DFT results

According to r2SCAN meta-GGA, TiMo4Mn3 [R-3m, #166] has a unit cell volume (hexagonal axes) of 349.0 Å³, a number of atoms in the cell of 24 and a volume per atom of 14.54 Å³.
According to r2SCAN meta-GGA, CuTiS2 [P3m1, #156] has a unit cell volume of 67.28 Å³ and a number of formula units Z of 1.
According to DFT-LDA, bcc Ta has a conventional cell volume (2 atoms) of 34.42 Å³.
At the GFN1-xTB (tight binding) level, ZrPt8 [I4/mmm, #139] shows a unit cell volume of 323.9 Å³ and a number of formula units Z of 2.
At the r2SCAN meta-GGA level, MgScPt2Ga2 [P-3m1] shows a unit cell volume of 100.0 Å³, a number of atoms in the cell of 6 and a volume per atom of 16.67 Å³.
At the r2SCAN+U level, Ca6Mn5TiO18 [P21/c] shows a unit cell volume (Z = 2) of 627.0 Å³ and a volume per atom of 10.45 Å³.
At the r2SCAN+rVV10 level, SrZrN2 [R-3m, #166] shows a unit cell volume (hexagonal axes, 12 atoms) of 173.5 Å³.
According to BEEF-vdW, HfTa3Pd2Si4 [Cm, #8] has a cell volume of 312.4 Å³ and a number of atoms in the cell of 20.
According to EAM (force field), CoPdCu [Imm2, #44] has a conventional cell volume (6 atoms) of 76.50 Å³.
At the DFT (PBEsol) level, FeCo2S4 [Fd-3m, #227] shows a cell volume V of 764.6 Å³ and a number of atoms in the cell of 56.
According to r2SCAN meta-GGA, La8CoNi2 [C2/m, #12] has a unit cell volume (22 atoms) of 680.7 Å³.
According to r2SCAN+rVV10, ZrSnS4 [P6_3/mmc, #194] has a conventional cell volume of 272.5 Å³ and a number of formula units Z of 2.
At the r2SCAN+U level, ScTiO3 [R-3, #148] shows a unit cell volume (hexagonal axes) of 336.3 Å³ and a number of atoms in the cell of 30.
According to r2SCAN+rVV10, Zn5In4As4Te5 [Cmc21] has a cell volume V (72 atoms) of 2025 Å³.
At the PET-OMat-S (machine-learned potential) level, Ga2AlBP4 [R3m, #160] shows a unit cell volume (hexagonal axes) of 443.9 Å³ and a number of formula units Z of 3.
According to PET-OMat-S (machine-learned potential), alpha-Ge3N4 has a cell volume (28 atoms) of 357.6 Å³.